compound; space group; theory; result
delafossite CuO2Y; R-3m; HSE06; unit cell volume (hexagonal axes, Z = 3) 183.9 Å³
ZrNbAl6; P4/mmm; r2SCAN; volume of the conventional unit cell (Z = 1) 132.7 Å³
gray arsenic; -; PBEsol; "cell volume (hexagonal axes) 125.1 Å³; number of atoms in the cell 6; volume per atom 20.86 Å³"
thallium indium selenide TlInSe; C2/m; LDA; "cell volume V 333.8 Å³; number of formula units Z 4"
Hf2S3Te; C2/m; r2SCAN+D3(BJ); "unit cell volume 589.9 Å³; number of formula units Z 4; volume per atom 24.58 Å³"
protactinium copper silicide PaCu4Si3; P4/mmm; r2SCAN; "cell volume V 118.7 Å³; number of atoms in the cell 8; volume per atom 14.84 Å³"
thorium uranium oxide ThU4O10; C2; r2SCAN+U; "unit cell volume 417.9 Å³; number of formula units Z 2"
cobalt zirconium silicide Co2ZrSi2; I4/mmm; PBEsol; "cell volume V (10 atoms) 132.2 Å³; volume per atom 13.22 Å³"
NiIr2 intermetallic; Immm; LDA; "unit-cell volume 76.56 Å³; number of formula units Z 2"
Eu2Ir2Sn intermetallic; Cmmm; r2SCAN; "cell volume V 243.9 Å³; number of atoms in the cell 10; volume per atom 24.39 Å³"
Ge3Sn2Te5; Cm; PBE; "unit-cell volume 601.3 Å³; number of formula units Z 2; volume per atom 30.06 Å³"
Na3Cu3SeS2; Pmmn; r2SCAN+rVV10; "unit cell volume 306.0 Å³; number of atoms in the cell 18; volume per atom 17.00 Å³"